{"compound": "tetragonal Pt2LaGe2", "method": "r2SCAN", "mean La Bader volume [Å³]": 20.9, "mean Pt Bader volume [Å³]": 22.7, "mean Ge Bader volume [Å³]": 15.5}
{"compound": "CaNi6As4 (calcium nickel arsenide)", "space_group": "P-6m2, #187", "method": "r2SCAN", "mean Ca Bader volume [Å³]": 12.0, "mean Ni Bader volume [Å³]": 11.7, "mean As Bader volume [Å³]": 17.1}
{"compound": "EuAu2Si2 (europium gold silicide)", "space_group": "I4/mmm, #139", "method": "r2SCAN", "mean Eu Bader volume [Å³]": 18.8, "mean Au Bader volume [Å³]": 22.3, "mean Si Bader volume [Å³]": 16.3}